Computed values

rhombohedral ZrNbAl₃Ga (space group R3m)
functional: r2SCAN meta-GGA
unit cell volume (hexagonal axes): 295.6 Å³
number of atoms in the cell: 18
volume per atom: 16.42 Å³

LaYIrGe2 (space group C2/m)
functional: r2SCAN meta-GGA
unit cell volume (Z = 4): 461.4 Å³